compound; symmetry; case; functional; mean electron effective mass [m_e]
SnGe3O8; C2/m; -1% uniaxial strain along [100]; DFT (PBEsol); 0.21